Q: What does r2SCAN give for trigonal HfTa3C2As2 (space group No. 156)?
A: The G-modulus is 140 GPa, the E is 346 GPa, the Poisson ratio is 0.24, the D_calc is 12.8 g/cm3, the bulk modulus −V(∂P/∂V) is 219 GPa and the universal anisotropy factor AU is 0.27.